Calculated properties

When Ti2V2W3 (space group #166) is calculated with DFT (r2SCAN), the avg. Bader vol. (Ti) is 10.3 Å³, the avg. Bader vol. (V) is 12.1 Å³ and the avg. Bader vol. (W) is 21.0 Å³.

When As2BiCa2 (space group #127) is calculated with r²SCAN+rVV10, the n(Bi 6s) per atom summed over filled states is 1.9, the centre of gravity of the occupied Bi 6s states with respect to the Fermi energy is -10.68 eV, the n(Bi 6p) per atom summed over filled states is 3.1, the n(As 4s) per atom summed over filled states is 1.8, the centre of gravity of the occupied As 4s states with respect to the Fermi energy is -9.81 eV and the n(As 4p) per atom summed over filled states is 4.4.